DFT results

trigonal Cu<sub>2</sub>MgCaSi<sub>2</sub> [P-3m1, #164] | r²SCAN | unit-cell volume 102.1 Å³ | number of atoms in the cell 6
rhombohedral Y<sub>2</sub>SiTe [R-3m, #166] | HSE06+D3 | cell volume (hexagonal axes, Z = 3) 311.6 Å³
hexagonal Cs<sub>2</sub>Te [P6<sub>3</sub>/mmc, #194] | GGA-PBEsol | volume of the conventional unit cell (Z = 2) 276.9 Å³
orthorhombic Sn<sub>10</sub>In<sub>12</sub>Mg<sub>2</sub>PTe<sub>23</sub> [Imm2, #44] | r2SCAN+rVV10 | unit cell volume (96 atoms) 2860 Å³ | volume per atom 29.79 Å³
monoclinic Be<sub>2</sub>Ge<sub>2</sub>P<sub>3</sub>Sb [C2, #5] | r²SCAN | volume of the conventional unit cell 307.8 Å³ | number of formula units Z 2
tetragonal Al<sub>2</sub>Ru<sub>2</sub>Si [I4/mmm, #139] | r²SCAN | unit cell volume (10 atoms) 131.0 Å³ | volume per atom 13.10 Å³
orthorhombic Nb<sub>6</sub>TaTi [Amm2, #38] | GGA-PBEsol | unit cell volume (Z = 2) 278.6 Å³ | volume per atom 17.41 Å³
tetragonal PdAg [I4<sub>1</sub>/amd, #141] | LAK | unit cell volume 141.8 Å³ | number of atoms in the cell 8 | volume per atom 17.72 Å³
monoclinic HfB<sub>2</sub>O<sub>5</sub> [P2<sub>1</sub>/c, #14] | r²SCAN | cell volume V (32 atoms) 270.7 Å³
tetragonal RhLaAsF [P4/nmm, #129] | GGA-PBEsol | volume of the unit cell 138.2 Å³ | number of formula units Z 2
orthorhombic Al<sub>2</sub>ZnPt<sub>5</sub> [Cmmm, #65] | r²SCAN | volume of the conventional unit cell (Z = 2) 231.7 Å³
trigonal Al<sub>3</sub>ZrHf<sub>4</sub>C<sub>7</sub> [P3m1, #156] | r²SCAN | unit cell volume 182.4 Å³ | number of atoms in the cell 15 | volume per atom 12.16 Å³